First-principles data

1. SiGe9 in I-4m2, No. 119, uniaxial strain ε = +0.8% along [110]: PBEsol lowest zone-center optical phonon frequency (negative if imaginary) 61.11 cm-1